DFT results

When Hf1 Pt3 Sb2 Sc2 Sn1 (space group P4̄m2, No. 115) is calculated with r²SCAN+rVV10, the formation energy from the elements is -1.22 eV/atom.
We ran DFT-LDA on PdNi2Ga (space group P4/mmm) and found that its formation energy from the elements is -0.35 eV/atom.
When ThSiS (space group I4/mmm) is calculated with r²SCAN, the formation energy from the elements is -1.50 eV/atom.
When europium vanadium fluoride (Eu₂VF₈) (space group P1̄, No. 2) is calculated with r²SCAN+U, the formation energy from the elements is -3.85 eV/atom.